First-principles data

| Formula | Symmetry | Method | Result |
|---|---|---|---|
| Nb1 Ni4 | I4/m | rev-vdW-DF2 | unit-cell volume 118.8 Å³; number of formula units Z 2 |
| Cd1 Mg1 Se6 Zn4 | P3m1 | r2SCAN meta-GGA | unit-cell volume (12 atoms) 291.7 Å³ |
| H2 Pd2 Th1 | P6/mmm | r2SCAN+rVV10 | unit-cell volume 67.11 Å³; number of formula units Z 1; volume per atom 13.42 Å³ |
| Ge1 Si2 Ta1 W2 | Amm2 | DFT (PBEsol) | unit-cell volume (Z = 2) 178.6 Å³ |
| Al2 In1 N3 | P-3m1 | DFT (PBEsol) | unit-cell volume (6 atoms) 58.23 Å³; volume per atom 9.705 Å³ |
| L12 ScAl3 | Pm-3m | rVV10 | unit-cell volume 68.76 Å³; number of formula units Z 1 |
| I1 O6 Pb1 Y1 | P-31c | r2SCAN+rVV10 | unit-cell volume 273.4 Å³; number of formula units Z 2 |
| Ta2Co | I4/mcm | DFT (PBE) | unit-cell volume 186.7 Å³; number of formula units Z 4 |